[r²SCAN] intermetallic YNiIn (No. 189), (11-21) surface, terminated by NiIn over Y: work function = 4.0 eV
[r2SCAN+U] NiPt2O2(AsO4) (C2/c): nearest neighbours (As–O) = 1.84 Å, nearest neighbours (Pt–O) = 1.95 Å, nearest neighbours (Ni–O) = 1.96 Å
[LDA] intermetallic Ta2WFe (No. 123): density of states within about 0.4 eV of the Fermi level = 0.759 states/eV per atom, spin polarisation near the Fermi level = 10.45 %, shear modulus (Hill average) = 83.15 GPa, Young's modulus (Hill average) = 225.6 GPa, elastic constant C11 = 396.8 GPa, elastic constant C12 = 208.0 GPa
[r2SCAN+U] Sr2NiSbO6 (I4/m), at 300 K: frequency below which heat is carried in 100 nm grains (50%) = 90 cm-1, frequency below which heat is carried in 100 nm grains (90%) = 300 cm-1
[r2SCAN+SOC] Mg3PtO2(BO3)2 (C2/m), holes: highest power factor over relaxation time (300 K) = 10 ×10¹⁰ W/(m K² s), highest power factor over relaxation time (600 K) = 19 ×10¹⁰ W/(m K² s), highest power factor over relaxation time (900 K) = 22 ×10¹⁰ W/(m K² s)
[r2SCAN with HSE06 band edges] Sc2O2S (No. 194), N replacing O, in the growth limit that most favours this defect (remark: further charges may be stable): formation energy with Fermi level in mid gap = 0.71 eV
[r²SCAN] intermetallic RuAu2Zn5 (No. 139): states at the Fermi level per eV per atom of its element (Ru 4d) = 0.92, states at the Fermi level per eV per atom of its element (Au 5d) = 0.070, states at the Fermi level per eV per atom of its element (Zn 3d) = 0.008
[r²SCAN] C14 Mg2Y (No. 194): nearest neighbours (Mg–Mg) = 2.95 Å, nearest neighbours (Y–Mg) = 3.53 Å
[r²SCAN] YRe4Si2 (yttrium rhenium silicide) (No. 136), partner: sapphire(0001): work of adhesion to sapphire(0001) by r2SCAN = 1.94 J/m², wetting ratio with sapphire(0001) by r2SCAN = 0.35
[r2SCAN+rVV10] Al3SbI6 (Cm): net magnetic moment = 0.0 μB per atom
[r²SCAN] Rb3LaPu2O9 (P3m1): magnetisation = 0.092 T
[r2SCAN+U] FeWO3F2 (Cmcm): net magnetic moment = 0.0 μB per atom
[HSE06] RbNaZn2P2 (rubidium sodium zinc phosphide) (No. 164), Na monovacancy: transition level above valence band (0/-1) = 0.04 eV, transition level below conduction band (0/-1) = 1.57 eV
[r²SCAN] intermetallic La6Pt5Cu (No. 2): theoretical band gap with spin-orbit coupling = 0.00 eV
[r2SCAN+U+rVV10] GaMnBrCl4 (No. 12): exfoliation energy = 10.2 meV/Å², exfoliation energy = 48 meV/atom, layer ionisation energy = 7.24 eV, layer electron affinity = 3.45 eV
[r2SCAN with HSE06 band edges] γ-LiBO2, O monovacancy, in the growth limit that most favours this defect (remark: further charges may be stable): formation energy with Fermi level at valence band top (charge +2) = -6.01 eV, formation energy with Fermi level at valence band top (charge +1) = -1.64 eV, formation energy with Fermi level at valence band top (charge 0) = 2.55 eV